Calculated properties

When NbMo2N3 [P-6m2, #187] is calculated with GGA-PBEsol, the volume of the unit cell is 120.7 Å³ and the number of formula units Z is 2.

When Nb6MoZn [I4/mmm, #139] is calculated with HSE, the unit cell volume is 274.3 Å³, the number of atoms in the cell is 16 and the volume per atom is 17.14 Å³.

We ran optB86b-vdW on LaPdIn2Si [Imm2, #44] and found that its unit cell volume (Z = 2) is 220.4 Å³ and its volume per atom is 22.04 Å³.

When CsCu [Pm-3m, #221] is calculated with SCAN, the cell volume V (Z = 1) is 77.91 Å³ and the volume per atom is 38.95 Å³.

When CsCu2BiCl6 [R-3, #148] is calculated with r²SCAN, the cell volume (hexagonal axes, 30 atoms) is 998.2 Å³ and the volume per atom is 33.27 Å³.

We ran GGA-PBE on HfNb4C5 [R-3m, #166] and found that its unit-cell volume (hexagonal axes, Z = 3) is 344.8 Å³.

We ran PET-MAD-S 1.6 (machine-learned potential) on Pb4As [I4/mmm] and found that its unit cell volume is 295.9 Å³ and its number of formula units Z is 2.

When Li4BiCr3O8 [R-3m, #166] is calculated with PBE+U, the unit cell volume (hexagonal axes, Z = 3) is 499.2 Å³ and the volume per atom is 10.40 Å³.

We ran HSEsol on Tl3VO4 [Imm2] and found that its unit cell volume (Z = 2) is 306.7 Å³.

We ran r²SCAN on SrNi3As2 [C2/m, #12] and found that its volume of the conventional unit cell is 397.7 Å³, its number of atoms in the cell is 24 and its volume per atom is 16.57 Å³.

When K3ZnCl5 [I4/mcm, #140] is calculated with PET-OMat-S (machine-learned potential), the unit cell volume (Z = 4) is 1060 Å³.

We ran GGA-PBEsol on B2 AlRu and found that its unit cell volume is 26.47 Å³ and its number of formula units Z is 1.

When LuGa3Al2 [P-3m1, #164] is calculated with GGA-PBEsol, the unit-cell volume is 105.7 Å³ and the number of atoms in the cell is 6.

We ran r²SCAN+rVV10 on Nb5V7O30 [P2] and found that its unit-cell volume (42 atoms) is 528.4 Å³.

When AuAgAl [R3m, #160] is calculated with GGA-PBEsol, the cell volume V (hexagonal axes) is 147.7 Å³ and the number of formula units Z is 3.

When Mo2Mn4Fe11C5 [C2/m, #12] is calculated with GGA-PBE, the unit cell volume is 444.0 Å³ and the number of formula units Z is 2.

When Cu3Rh2PtNi2 [Cm, #8] is calculated with PET-OMat-S (machine-learned potential), the conventional cell volume (Z = 2) is 204.0 Å³.

We ran PET-OMat-S (machine-learned potential) on HfTaSi4 [F222, #22] and found that its unit-cell volume (Z = 4) is 370.2 Å³.

When Ti2Co3Rh3 [R-3m, #166] is calculated with PET-OMat-S (machine-learned potential), the cell volume V (hexagonal axes) is 312.9 Å³, the number of formula units Z is 3 and the volume per atom is 13.04 Å³.

When ZnTiMoO6 [R3] is calculated with r²SCANh, the unit cell volume (hexagonal axes, 27 atoms) is 321.3 Å³.

When CaWMoO7 [P1, #1] is calculated with r²SCAN, the unit cell volume (Z = 2) is 322.6 Å³.

When Be5Pd [F-43m, #216] is calculated with PET-OMAD-S (machine-learned potential), the unit cell volume (Z = 4) is 211.1 Å³.

When C18H12N4O4 [P-1, #2] is calculated with r²SCAN+rVV10, the cell volume V (Z = 2) is 714.4 Å³ and the volume per atom is 9.400 Å³.

When BaPbIrGe2 [I4mm, #107] is calculated with HSE, the conventional cell volume (10 atoms) is 235.7 Å³.

When Ga2Al3Sb5 [Cm, #8] is calculated with optPBE-vdW, the unit-cell volume is 609.2 Å³ and the number of atoms in the cell is 20.

When KCl2 [I4/mmm, #139] is calculated with WC, the unit cell volume (Z = 4) is 378.9 Å³ and the volume per atom is 31.57 Å³.

We ran SOGGA on Ta2GaC MAX phase [P63/mmc] and found that its conventional cell volume is 111.3 Å³ and its number of formula units Z is 2.

We ran r²SCAN+rVV10 on CaThSi2 [Pmmn, #59] and found that its unit cell volume (Z = 4) is 379.4 Å³.

We ran r²SCAN on YFeAlSi2 [P3m1, #156] and found that its conventional cell volume (5 atoms) is 95.45 Å³ and its volume per atom is 19.09 Å³.

We ran r²SCAN+D4 on FeAl [Pm-3m] and found that its cell volume (2 atoms) is 24.90 Å³.

When GaAl3N3As [R3m] is calculated with GGA-PBEsol, the volume of the unit cell (hexagonal axes) is 311.1 Å³ and the number of formula units Z is 3.

When CdZn4S2Te3 [R3m, #160] is calculated with PET-OMAD-S (machine-learned potential), the unit cell volume (hexagonal axes) is 765.2 Å³, the number of formula units Z is 3 and the volume per atom is 25.51 Å³.